{"compound": "monoclinic NaMo2P3O12", "space_group": "C2", "method": "r2SCAN+U", "energy separation to the next valence band of the same spin [eV]": 0.00}
{"compound": "Mg4Ag2ZnGa2", "space_group": "P-1", "method": "r²SCAN", "small-sphere absorption in water over the 400–700 nm range [μm²/μm³]": 7.9, "small-sphere absorption in water over the 700–1350 nm range [μm²/μm³]": 2.7}
{"compound": "trigonal Rb2NpP2O8", "space_group": "P-3", "method": "r²SCAN", "density of states effective mass for electrons [m₀]": 27, "effective density of states in the conduction band at 300 K [cm^-3]": 3.4e+21, "energy separation to the next conduction band of the same spin [eV]": 0.05, "hole mass [m₀]": 33, "hole DOS mass m_dh [m₀]": 21, "effective density of states at the valence band edge at 300 K [cm^-3]": 2.4e+21}
{"compound": "Zr2Sb", "space_group": "C2/m", "method": "r²SCAN", "per-atom electron population of the occupied Zr(4d) states": 3.2, "normalized first moment of the occupied Zr 4d projected density of states about E_F [eV]": -1.85, "per-atom electron population of the occupied Sb(5s) states": 1.4, "normalized first moment of the occupied Sb 5s projected density of states about E_F [eV]": -10.39, "per-atom electron population of the occupied Sb(5p) states": 3.6, "normalized first moment of the occupied Sb 5p projected density of states about E_F [eV]": -3.80}
{"compound": "tetragonal AgY2La2", "space_group": "I4/mmm", "method": "r²SCAN", "per-atom electron population of the occupied Ag(4d) states": 9.7, "normalized first moment of the occupied Ag 4d projected density of states about E_F [eV]": -5.12}
{"compound": "monoclinic PtBa5", "space_group": "Cm", "method": "r²SCAN", "ΔH_f [eV/atom]": -0.31}
{"compound": "hexagonal Tl4Sm5", "space_group": "P63/mcm", "method": "r²SCAN", "ΔH_f [eV/atom]": -0.49}
{"compound": "triclinic C12H9ClN2S", "space_group": "P-1", "method": "r2SCAN+rVV10", "size of the Cl NMR quadrupolar coupling C_Q [MHz]": 67.8, "Cl NQR frequency ν_NQR (highest line) [MHz]": 34.0}
{"compound": "TaBO4(110) deposited on LaAsTe(001)", "method": "r2SCAN+rVV10", "work of interfacial separation [J/m²]": 0.74, "shortest interatomic distance across the interface [Å]": 2.42, "interface dipole Δ [eV]": 1.12}
{"compound": "rock-salt CdS", "system": "S vacancy, at the defect's most favorable μ limit", "method": "r2SCAN with HSE06 band edges", "remark": "further charges may be stable", "defect formation energy at mid-gap [eV]": -0.45}
{"compound": "orthorhombic SrGe6N8", "space_group": "Imm2", "method": "r²SCAN", "bulk elastic modulus [GPa]": 119}
{"compound": "Sc2In4O9", "space_group": "P-3c1", "method": "r²SCAN", "remark": "without LO-TO splitting", "highest optical phonon frequency at Γ [1/cm]": 643}